DFT results

Crystal, Symmetry, Method, Result
Ga2Se2S, Cc, r2SCAN, elastic constant (C44) 25.0 GPa; elastic constant (C55) 24.0 GPa; elastic constant (C66) 18.4 GPa; elastic constant (C15) -2.1 GPa; elastic constant (C25) -1.1 GPa; elastic constant (C35) -2.5 GPa
ZnMnCr2F8, C2/m, r2SCAN+U, elastic constant (C46) 6.1 GPa
CuSiF6·4H2O, P21/c, r2SCAN+rVV10, elastic constant (C11) 46.3 GPa; elastic constant (C12) 19.2 GPa; elastic constant (C13) 31.0 GPa; elastic constant (C22) 88.4 GPa; elastic constant (C23) 15.8 GPa; elastic constant (C33) 58.0 GPa
Ag2Co3(P2O7)2, P-1, r2SCAN+U, elastic constant (C24) 5.6 GPa; elastic constant (C25) -1.6 GPa; elastic constant (C26) 6.9 GPa; elastic constant (C34) -2.0 GPa; elastic constant (C35) -3.5 GPa; elastic constant (C36) -4.1 GPa